Calculated properties

| crystal | symmetry | functional | result |
|---|---|---|---|
| tetragonal Rb3GeF7 | P4/mbm | DFT (r2SCAN) | hole effective mass mh* in the (001) plane 4.0 m0; hole effective mass along the c axis 14 m0 |
| orthorhombic CuPdScO4 | Imma | DFT (r2SCAN) | hole effective mass along the c axis 4.7 m0; m*h,b 8.8 m0; hole effective mass along [100] 9.3 m0 |
| RbK2NaI4 | P2/m | r²SCAN+rVV10 | m*h,b 2.3 m0; hole mass 4° off [101] 2.4 m0; hole mass 4° off [10−1] 2.5 m0 |
| monoclinic NaFe(AsO4)F | C2/c | r²SCAN+U | m* of holes at 8° from the normal to (100) 1.8 m0; m*h,b 4.0 m0; hole effective mass at 8° from the c axis 5.9 m0 |
| monoclinic Li4GaSbO6 | C2 | DFT (r2SCAN) | hole effective mass at 5 degrees from the direction perpendicular to the ab plane 2.5 m0; m*h,b 3.8 m0; hole effective mass at 5° from the a axis 4.2 m0 |
| trigonal NaMgNpBr6 | P-31c | r²SCAN+rVV10 | hole effective mass mh* in the (001) plane 24 m0 |
| orthorhombic KSr2Cd2Sb3 | Pnma | r²SCAN+rVV10 | m*h,b 0.27 m0; hole effective mass along [100] 0.60 m0; hole effective mass along the c axis 0.90 m0 |
| hexagonal CeHPo | P-6m2 | DFT (r2SCAN) | hole effective mass mh* in the (001) plane 28 m0; hole effective mass along the c axis 4.5 m0 |
| monoclinic Sr3Ce2HfP6 | C2/m | r²SCAN+rVV10 | m*h,b 0.79 m0; hole effective mass along [100] 0.79 m0; out-of-plane hole effective mass (⊥ ab) 1.3 m0 |
| rhombohedral Rb3Np3VS8 | R-3m | r²SCAN+rVV10 | hole effective mass mh* in the (001) plane 3.9 m0; hole effective mass along the c axis 43 m0 |
| CsCaInBr6 | P312 | r²SCAN+rVV10 | hole effective mass mh* in the (001) plane 8.4 m0; hole effective mass along the c axis 27 m0 |
| SnMo5O8 | P21/c | r²SCAN+U | hole mass 19° off [101] 5.2 m0; hole mass 4° off [10−1] 10 m0; m*h,b 17 m0 |
| Ba3CaSe4 | Cmmm | r²SCAN+rVV10 | m*h,b 0.72 m0; hole effective mass along the c axis 0.78 m0; hole effective mass along [100] 0.80 m0 |
| triclinic Bi4MgO8 | P-1 | DFT (r2SCAN) | hole effective mass at 17 degrees from the direction perpendicular to the ab plane 1.3 m0; hole effective mass mh* at 27° from [010] 1.8 m0; hole effective mass at 16° from the a axis 2.5 m0 |
| trigonal LiCaVF6 | P312 | r²SCAN+U | hole effective mass along the c axis 34 m0 |
| KNO3 phase IV | - | DFT (r2SCAN) | m*h,b 3.9 m0; hole effective mass along the c axis 18 m0; hole effective mass along [100] 21 m0 |
| CaCuPuS3 | Cmcm | DFT (r2SCAN) | hole effective mass along the c axis 0.54 m0; hole effective mass along [100] 1.9 m0; m*h,b 11 m0 |
| orthorhombic BiSc2TaO8 | Cmmm | DFT (r2SCAN) | m*h,b 1.9 m0; hole effective mass along [100] 1.9 m0; hole effective mass along the c axis 2.1 m0 |
| tetragonal Fr2MnF4 | I4/mmm | r²SCAN+U | hole effective mass mh* in the (001) plane 26 m0; hole effective mass along the c axis 35 m0 |
| CaFeF4 | C2/c | r²SCAN+U | hole effective mass at 2° from the c axis 17 m0 |
| triclinic Gd2ZnPo2O6(SO4)2 | P-1 | DFT (r2SCAN) | hole effective mass along [100] 1.9 m0; hole mass 11° off [01−1] 26 m0 |
| tetragonal AlPTe4 | P-42c | r²SCAN+rVV10 | hole effective mass mh* in the (001) plane 1.9 m0; hole effective mass along the c axis 0.36 m0 |
| tetragonal Ca4NpN5 | I4/m | DFT (r2SCAN) | hole effective mass mh* in the (001) plane 4.7 m0; hole effective mass along the c axis 1.4 m0 |
| KNbI3Cl3 | R3m | r²SCAN+rVV10 | hole effective mass mh* in the (001) plane 0.83 m0; hole effective mass along the c axis 2.6 m0 |